* Mn2Y3Sb3O14 [R-3m, no. 166]: DFT-HSE06 computed least direct gap 2.53 eV, computed band gap with spin-orbit coupling 2.52 eV
* hexagonal close-packed titanium, at 600 K: DFT-r2SCAN (remark: metallic, and in good metals electrons carry most of the heat; by r2SCAN, their part is 16 W/(m K) at 300 K; the lattice part leaves out scattering by electrons, so may be too high) lattice thermal conductivity 7.7 W/(m K), isotopically pure lattice thermal conductivity 7.8 W/(m K), lattice thermal conductivity in 100 nm grains 7.0 W/(m K), lattice thermal diffusivity 3.3 mm²/s, isochoric heat capacity 2.35 MJ/(m³ K), heat capacity weighted anharmonic linewidth percent of frequency 3.3